Simulation summary

Compound, Symmetry, Theory, Result
TaMo₃, Cmmm, PET-OMAD-S (machine-learned potential), volume of the conventional unit cell (8 atoms) 126.8 Å³
Na₂PbGeCl₆, R3, PET-OMAD-S (machine-learned potential), volume of the conventional unit cell (hexagonal axes) 808.7 Å³; number of atoms in the cell 30
Al₇P₂N₃Sb₂, Cm, r2SCAN, volume of the conventional unit cell (Z = 2) 475.5 Å³
WZ InP, -, PET-OMAD-S (machine-learned potential), volume of the conventional unit cell (4 atoms) 101.7 Å³
PbSnSb2, R3m, PBE+D3(BJ), volume of the conventional unit cell (hexagonal axes) 480.7 Å³; number of atoms in the cell 12
SnSi₃, C2/m, GAM, volume of the conventional unit cell 376.4 Å³; number of atoms in the cell 16
PdAg₂Sn₄, C2/m, optPBE-vdW, volume of the conventional unit cell (14 atoms) 328.9 Å³
Au₂CdGeS₄, I4̄2m, AM05, volume of the conventional unit cell 357.1 Å³; number of atoms in the cell 16
ilmenite-type NaBiO₃, -, revPBE+D3, volume of the conventional unit cell (hexagonal axes) 435.6 Å³; number of atoms in the cell 30; volume per atom 14.52 Å³
Cd₃MgS₂Se₂, C2/m, PET-OMat-S (machine-learned potential), volume of the conventional unit cell 345.3 Å³; number of atoms in the cell 16
α-Li₂O, -, SevenNet-l3i5 (machine-learned potential), volume of the conventional unit cell 100.7 Å³; number of formula units Z 4
InGa₄BP₆, P3m1, GFN1-xTB (tight binding), volume of the conventional unit cell 254.5 Å³; number of formula units Z 1; volume per atom 21.21 Å³